GGA-PBE gives L12 Ni₃Cu a conventional cell volume of 44.49 Å³, a number of atoms in the cell of 4 and a volume per atom of 11.12 Å³.
PET-OMat-S (machine-learned potential) predicts that Al₆CuNi (space group #187) has a conventional cell volume (8 atoms) of 121.6 Å³.
GGA-PBEsol gives Cd4Zn2S3Se3 (space group P3m1) a conventional cell volume of 294.4 Å³, a number of formula units Z of 1 and a volume per atom of 24.53 Å³.
r2SCAN+U gives VHfAg₂O₅ (space group #148) a conventional cell volume (hexagonal axes) of 3558 Å³ and a number of formula units Z of 24.